Computed values

* Dy3SnC in Pm-3m: r2SCAN E$_f$ -0.8 eV/atom
* Cu2AsS3 in Cc: r2SCAN E$_f$ -0.2 eV/atom
* gallium sesquitelluride (Ga$_2$Te$_3$) in Cc, Ga-site Sm, Wyckoff position 4a at (0, 0.09, 0), chemical potentials most favourable to the defect: r2SCAN+rVV10 with HSE06 band edges formation energy at the VBM for charge state 0 1.63 eV, formation energy at the VBM for charge state -1 3.19 eV, formation energy at the VBM for charge state -2 4.05 eV
* RuMnV$_4$ in P4/mmm: r2SCAN shortest V–Mn bond length 2.56 angstrom, minimum V–V interatomic distance 2.57 angstrom, shortest V–Ru bond length 2.59 angstrom
* cubic perovskite rubidium trifluorozincate in Pm$\bar{3}$m: PBEsol calculated minimum direct band gap 5.170 eV
* Zn$_{11}$Ca$_3$ in Immm: r2SCAN modulus of rigidity (G) 31.7 GPa, Young's modulus of elasticity 81.3 GPa, Poisson ratio (ν) 0.28, calculated density 5.52 g/cc, hydrostatic bulk modulus 62.3 GPa, elastic anisotropy index Aᵁ 0.96
* SnRh$_2$Cr in Fm$\bar{3}$m: PBEsol DOS within ~0.2 eV of E$_F$ 0.732 states/eV per atom, average Fermi velocity 2.350 10⁵ m/s, DOS spin polarization near E$_F$ 62.62 %, maximum local spin moment 3.057 μB
* Zn$_4$Pd$_2$Ca$_3$ in C2/m: r2SCAN abs. cross section per particle volume (small sphere in water, 400–700 nm) 31 μm²/μm³, abs. cross section per particle volume (small sphere in water, 700–1350 nm) 5.1 μm²/μm³
* CuNa$_6$F$_8$ in I4/mmm: r2SCAN+U net magnetization 0.1 μB per atom
* AlGaCuIr in Cmme: PET-OMat-S (machine-learned potential) shear modulus (VRH average) 80.47 GPa, Young's modulus (Voigt–Reuss–Hill average) 208.4 GPa, Hill-averaged Poisson ratio 0.295, aggregate compressional wave velocity V$_P$ 5.103 km s⁻¹, speed of sound (shear waves, polycrystal) 2.753 km s⁻¹, elastic Debye temperature θ$_D$ 381.6 K
* BaMgAg2V2O8 in P-3, +2.25% uniaxial strain along [1-100]: PET-OMAD-S (machine-learned potential) lowest zone-center optical phonon frequency (negative if imaginary) 29.17 1/cm
* ScBiCa$_2$O$_6$ in P2$_1$/c, neutral Sc-site vacancy, in the scandium-rich limit: r2SCAN defect formation energy (no ionic relaxation) 15.83 eV, ΔM$_{net}$ 1 μB